r2SCAN+rVV10 predicts that a-C<sub>78</sub>H<sub>22</sub> (ρ = 1.914 g/cm³) (remark: a learned potential made the glass) has a phonon entropy at 300 K of 0.690 k_B per atom and a zero-point energy of 194 meV atom⁻¹.
r2SCAN+rVV10 gives amorphous 81.5SiO<sub>2</sub>–18.5Na<sub>2</sub>O (mol%) (remark: a learned potential made the glass) a phonon entropy at 300 K of 2.02 k_B per atom and a zero-point energy of 93.5 meV atom⁻¹.
r²SCAN predicts that amorphous Fe51Ni34B15 (remark: a learned potential made the glass) has a phonon entropy at 300 K of 3.24 k_B per atom and a zero-point energy of 44.2 meV atom⁻¹.
r2SCAN+rVV10 gives amorphous 58.7In<sub>2</sub>O<sub>3</sub>-41.3HfO<sub>2</sub> (mol%) (remark: a learned potential made the glass) a phonon entropy at 300 K of 2.67 k_B per atom and a zero-point energy of 61.5 meV atom⁻¹.
r2SCAN+rVV10 predicts that amorphous 68HfO<sub>2</sub>·32SiO<sub>2</sub> (remark: a learned potential made the glass) has a phonon entropy at 300 K of 2.23 k_B per atom and a zero-point energy of 79.1 meV atom⁻¹.
r2SCAN+rVV10 predicts that amorphous 82.4TiO<sub>2</sub>-17.6Nb<sub>2</sub>O<sub>5</sub> (mol%) (remark: a learned potential made the glass) has a phonon entropy at 300 K of 2.14 k_B per atom and a zero-point energy of 73.9 meV atom⁻¹.
r2SCAN+rVV10 predicts that a-Ge<sub>50</sub>S<sub>35</sub>Te<sub>15</sub> (remark: a learned potential made the glass) has a phonon entropy at 300 K of 4.43 k_B per atom and a zero-point energy of 31.3 meV atom⁻¹.
r²SCAN predicts that Co<sub>75</sub>B<sub>20</sub>Ta<sub>5</sub> metallic glass (remark: a learned potential made the glass) has a phonon entropy at 300 K of 3.10 k_B per atom and a zero-point energy of 47.8 meV atom⁻¹.
r2SCAN+rVV10 gives amorphous 95.8HfO<sub>2</sub>-4.2La<sub>2</sub>O<sub>3</sub> (mol%) (remark: a learned potential made the glass) a phonon entropy at 300 K of 2.49 k_B per atom and a zero-point energy of 66.4 meV atom⁻¹.
r2SCAN+rVV10 gives a-As<sub>21</sub>In<sub>17</sub>Se<sub>53</sub>Te<sub>9</sub> (remark: a learned potential made the glass) a phonon entropy at 300 K of 5.16 k_B per atom and a zero-point energy of 23.8 meV atom⁻¹.
r2SCAN+rVV10 predicts that amorphous 33.3Al<sub>2</sub>O<sub>3</sub>-52SiO<sub>2</sub>-14.7MgO (mol%) (remark: a learned potential made the glass) has a phonon entropy at 300 K of 1.67 k_B per atom and a zero-point energy of 95.4 meV atom⁻¹.
r2SCAN+rVV10 predicts that amorphous Si91N9 at 2.351 g/cm³ (remark: a learned potential made the glass) has a phonon entropy at 300 K of 2.36 k_B per atom and a zero-point energy of 63.7 meV atom⁻¹.
r2SCAN+rVV10 gives a-In<sub>17</sub>Ge<sub>15</sub>Se<sub>68</sub> (remark: a learned potential made the glass) a phonon entropy at 300 K of 4.94 k_B per atom and a zero-point energy of 26.1 meV atom⁻¹.
r2SCAN+rVV10 gives amorphous 72.2TiO<sub>2</sub>-11.1Bi<sub>2</sub>O<sub>3</sub>-16.7PbO (mol%) (remark: a learned potential made the glass) a phonon entropy at 300 K of 2.62 k_B per atom and a zero-point energy of 65.5 meV atom⁻¹.
r2SCAN+rVV10 gives amorphous 66Al<sub>2</sub>O<sub>3</sub>·34La<sub>2</sub>O<sub>3</sub> (remark: a learned potential made the glass) a phonon entropy at 300 K of 2.15 k_B per atom and a zero-point energy of 77.0 meV atom⁻¹.
r²SCAN predicts that Ni<sub>56</sub>Ir<sub>28</sub>P<sub>16</sub> metallic glass (remark: a learned potential made the glass) has a phonon entropy at 300 K of 3.82 k_B per atom and a zero-point energy of 35.9 meV atom⁻¹.
r²SCAN gives a-Ta<sub>77</sub>N<sub>23</sub> (remark: a learned potential made the glass; some cells are partly ordered) a phonon entropy at 300 K of 3.85 k_B per atom and a zero-point energy of 41.4 meV atom⁻¹.
r2SCAN+rVV10 predicts that amorphous Ge27Te36Se27S10 (remark: a learned potential made the glass) has a phonon entropy at 300 K of 5.09 k_B per atom and a zero-point energy of 26.3 meV atom⁻¹.
r2SCAN+rVV10 predicts that amorphous 40.4Bi<sub>2</sub>O<sub>3</sub>-35.1Al<sub>2</sub>O<sub>3</sub>-24.6TeO<sub>2</sub> (mol%) (remark: a learned potential made the glass) has a phonon entropy at 300 K of 2.71 k_B per atom and a zero-point energy of 67.1 meV atom⁻¹.
r²SCAN gives Ta<sub>56</sub>Au<sub>35</sub>Ti<sub>9</sub> metallic glass (remark: a learned potential made the glass; some cells are partly ordered) a phonon entropy at 300 K of 5.10 k_B per atom and a zero-point energy of 22.2 meV atom⁻¹.
r2SCAN+rVV10 predicts that amorphous 76.5SnO<sub>2</sub>·13In<sub>2</sub>O<sub>3</sub>·10.5Ga<sub>2</sub>O<sub>3</sub> (remark: a learned potential made the glass) has a phonon entropy at 300 K of 2.39 k_B per atom and a zero-point energy of 67.8 meV atom⁻¹.
r2SCAN+rVV10 predicts that a-Hf<sub>0.9</sub>Al<sub>0.05</sub>La<sub>0.05</sub>O<sub>0.78</sub>N<sub>0.78</sub> (remark: a learned potential made the glass) has a phonon entropy at 300 K of 2.50 k_B per atom and a zero-point energy of 67.8 meV atom⁻¹.
r2SCAN+rVV10 gives a-Sb<sub>16</sub>Sn<sub>9</sub>Se<sub>75</sub> (remark: a learned potential made the glass) a phonon entropy at 300 K of 5.35 k_B per atom and a zero-point energy of 23.0 meV atom⁻¹.
r2SCAN+rVV10 gives amorphous 88.3SnO<sub>2</sub>·11.7In<sub>2</sub>O<sub>3</sub> (remark: a learned potential made the glass) a phonon entropy at 300 K of 2.42 k_B per atom and a zero-point energy of 67.3 meV atom⁻¹.
r2SCAN+rVV10 gives a-As<sub>20</sub>In<sub>8</sub>Se<sub>46</sub>Te<sub>26</sub> (remark: a learned potential made the glass) a phonon entropy at 300 K of 5.41 k_B per atom and a zero-point energy of 22.6 meV atom⁻¹.
r2SCAN+rVV10 predicts that a-Si<sub>50</sub>N<sub>50</sub> (ρ = 2.854 g/cm³) (remark: a learned potential made the glass) has a phonon entropy at 300 K of 1.35 k_B per atom and a zero-point energy of 101 meV atom⁻¹.
r2SCAN+rVV10 predicts that a-C<sub>65</sub>B<sub>18</sub>N<sub>17</sub> (ρ = 2.546 g/cm³) (remark: a learned potential made the glass) has a phonon entropy at 300 K of 0.694 k_B per atom and a zero-point energy of 157 meV atom⁻¹.
r2SCAN+rVV10 gives amorphous 59SnO<sub>2</sub>-21MgO-20SiO<sub>2</sub> (mol%) (remark: a learned potential made the glass) a phonon entropy at 300 K of 2.15 k_B per atom and a zero-point energy of 76.7 meV atom⁻¹.
r2SCAN+rVV10 gives amorphous 42.9Al<sub>2</sub>O<sub>3</sub>-31.4SiO<sub>2</sub>-25.7TiO<sub>2</sub> (mol%) (remark: a learned potential made the glass) a phonon entropy at 300 K of 1.71 k_B per atom and a zero-point energy of 91.3 meV atom⁻¹.
r2SCAN+rVV10 predicts that a-Sb<sub>16</sub>Te<sub>64</sub>Se<sub>20</sub> (remark: a learned potential made the glass) has a phonon entropy at 300 K of 6.01 k_B per atom and a zero-point energy of 17.5 meV atom⁻¹.
r2SCAN+rVV10 predicts that amorphous 30.4PbO-9.9Al<sub>2</sub>O<sub>3</sub>-7Bi<sub>2</sub>O<sub>3</sub>-52.6TeO<sub>2</sub> (mol%) (remark: a learned potential made the glass) has a phonon entropy at 300 K of 3.15 k_B per atom and a zero-point energy of 60.0 meV atom⁻¹.
r2SCAN+rVV10 predicts that a-Sb<sub>7</sub>S<sub>50</sub>Te<sub>43</sub> (remark: a learned potential made the glass) has a phonon entropy at 300 K of 5.00 k_B per atom and a zero-point energy of 28.3 meV atom⁻¹.